Calculated properties

Formula, Space group, Functional, Remark, Result
tetragonal Sc2Ti2CBi2, "I4/mmm, #139", PET-MAD-S 1.6 (machine-learned potential), -, unit cell volume (14 atoms) 275.3 Å³; volume per atom 19.67 Å³
FeUO4, Pca21, r2SCAN+U, -, unit cell volume (24 atoms) 306.5 Å³; volume per atom 12.77 Å³
monoclinic InAl2As2Sb, "Cm, #8", PET-OMAD-S (machine-learned potential), -, unit cell volume 317.9 Å³; number of atoms in the cell 12; volume per atom 26.49 Å³
orthorhombic LaPd4Cu, "Cmmm, #65", DFT-r2SCAN, -, unit cell volume 213.3 Å³; number of atoms in the cell 12
trigonal TiCr2SiC4, "P3m1, #156", BEEF-vdW, -, unit cell volume (Z = 1) 88.69 Å³
rhombohedral Ag2MnV3O8, "R3m, #160", SevenNet-0 (machine-learned potential), not the ground state, "unit cell volume (hexagonal axes, 42 atoms) 532.6 Å³"
Y2AuCu3, P4mm, DFT-PBEsol, -, unit cell volume (Z = 1) 107.1 Å³
Y4Au3Cd, P4/mmm, DFT-PBEsol, -, unit cell volume (8 atoms) 184.4 Å³
beta-H2NiO2, -, DFT (LDA), -, unit cell volume (Z = 1) 33.96 Å³
orthorhombic Sr4NiCo2O9, "Imm2, #44", DFT-r2SCAN, -, unit cell volume 401.3 Å³; number of formula units Z 2; volume per atom 12.54 Å³
Ge, R-3m, DFT-r2SCAN, -, "unit cell volume (hexagonal axes, 3 atoms) 57.81 Å³"
monoclinic Al2GeSiO7, "Cm, #8", DFT-PBEsol, -, unit cell volume (22 atoms) 231.1 Å³; volume per atom 10.50 Å³
orthorhombic tungsten tetraboride, "Immm, #71", HISS+SOC, -, unit cell volume (10 atoms) 83.78 Å³
Fe2Ga3, P-3m1, DFT-r2SCAN, -, unit cell volume 73.50 Å³; number of atoms in the cell 5
tetragonal Ba5Y8Co4O21, "I4/m, #87", r2SCAN+U, -, unit cell volume 1080 Å³; number of formula units Z 2
tetragonal ScV4Pt5, "P4/m, #83", DFT-PBEsol, -, unit cell volume (10 atoms) 143.7 Å³; volume per atom 14.37 Å³
tetragonal silver(II) oxide, "P42/nbc, #133", DFT-r2SCAN, -, unit cell volume (Z = 8) 223.0 Å³
monoclinic Sc3Pd2Ag4, "C2/c, #15", DFT-r2SCAN, -, unit cell volume (36 atoms) 644.4 Å³; volume per atom 17.90 Å³
tetragonal Hf2ZrMoN4, "P4mm, #99", DFT-PBE, -, unit cell volume (Z = 1) 91.86 Å³; volume per atom 11.48 Å³
SrMgVF6, C2/c, r2SCAN+U, -, unit cell volume (Z = 8) 910.8 Å³
hexagonal TaVN2, "P-6, #174", DFT-PBE, -, unit cell volume (12 atoms) 125.7 Å³
tetragonal CaTiPt6, "P4/mmm, #123", DFT-r2SCAN, -, unit cell volume 127.4 Å³; number of formula units Z 1
hexagonal TiNbMn3Fe, "P63mc, #186", DFT-r2SCAN, -, unit cell volume 162.0 Å³; number of formula units Z 2
tetragonal BaAl4, "I4/mmm, #139", DFT-r2SCAN, -, unit cell volume (Z = 2) 235.8 Å³